SevenNet-0 (machine-learned potential) predicts that monoclinic ZnIn2SeS3 [Cm, no. 8] has a volume of the unit cell (14 atoms) of 366.7 Å³.
r²SCAN+D3(BJ) predicts that hexagonal Sc2NS [P63/mmc, no. 194] has a volume of the unit cell (Z = 2) of 113.1 Å³.
DFT (PBEsol) predicts that tetragonal BaSrTi2O6 [P4/mmm, no. 123] has a volume of the unit cell (10 atoms) of 122.4 Å³.
MACE-MPA-0 (machine-learned potential) gives BaPbRu2O6 [P3m1] a volume of the unit cell (Z = 1) of 154.8 Å³.
HSE06 hybrid DFT predicts that trigonal MgZnGa2S5 [P3m1, no. 156] has a volume of the unit cell (9 atoms) of 191.3 Å³.
r²SCAN+rVV10 gives cubic YCmBr6 [Pn-3, no. 201] a volume of the unit cell (32 atoms) of 1161 Å³.
SevenNet-0 (machine-learned potential) predicts that Bi4AsO4I [C2/m] has a volume of the unit cell of 411.3 Å³ and a number of formula units Z of 2.
vdW-DF-cx gives orthorhombic Y3IrO [Cmcm, no. 63] a volume of the unit cell (Z = 4) of 395.2 Å³.
DFT (PBEsol) predicts that rhombohedral SrAg4Sb2 [R-3m, no. 166] has a volume of the unit cell (hexagonal axes, Z = 3) of 471.0 Å³.
RPBE predicts that tetragonal In2Te5 [I4/m, no. 87] has a volume of the unit cell (14 atoms) of 580.6 Å³.
r2SCAN meta-GGA gives cubic YSn3Te4 [Pm-3m, no. 221] a volume of the unit cell of 255.4 Å³ and a number of formula units Z of 1.
r2SCAN meta-GGA gives RbNaLiH3 [Imm2] a volume of the unit cell (Z = 2) of 190.8 Å³ and a volume per atom of 15.90 Å³.
r2SCAN meta-GGA gives 19H-SiC a volume of the unit cell (38 atoms) of 392.5 Å³.
SevenNet-0 (machine-learned potential) gives trigonal Zn5CdS6 [P31m, no. 157] a volume of the unit cell (Z = 1) of 253.6 Å³.
SevenNet-0 (machine-learned potential) predicts that Ba6BiSb2Br3 [C2/m] has a volume of the unit cell of 1008 Å³ and a number of formula units Z of 2.
r2SCAN meta-GGA predicts that InAlNSb [P3m1] has a volume of the unit cell (Z = 1) of 86.29 Å³ and a volume per atom of 21.57 Å³.
MACE-MPA-0 (machine-learned potential) predicts that orthorhombic MnIrSi [Pnma, no. 62] has a volume of the unit cell of 168.0 Å³ and a number of atoms in the cell of 12.
r2SCAN meta-GGA predicts that orthorhombic Ba4InGe3 [Pmm2, no. 25] has a volume of the unit cell (8 atoms) of 282.1 Å³.
r²SCAN+rVV10 gives hexagonal Y2PTe [P63/mmc, no. 194] a volume of the unit cell of 205.7 Å³, a number of formula units Z of 2 and a volume per atom of 25.71 Å³.
r2SCAN meta-GGA predicts that monoclinic Li2Ga2Se3Te [C2, no. 5] has a volume of the unit cell of 398.4 Å³ and a number of formula units Z of 2.
DFT (PBEsol) gives trigonal Nb2TiC3 [P-3m1, no. 164] a volume of the unit cell of 63.95 Å³, a number of formula units Z of 1 and a volume per atom of 10.66 Å³.
r²SCAN+rVV10 gives tetragonal Li2BeSiTe4 [I-4, no. 82] a volume of the unit cell (Z = 2) of 433.1 Å³ and a volume per atom of 27.07 Å³.
r2SCAN meta-GGA predicts that orthorhombic TaNbZn6 [Pmm2, no. 25] has a volume of the unit cell of 123.7 Å³, a number of formula units Z of 1 and a volume per atom of 15.46 Å³.
vdW-DF3-opt1 gives rhombohedral ZrTeHBr [R3m, no. 160] a volume of the unit cell (hexagonal axes) of 248.7 Å³ and a number of formula units Z of 3.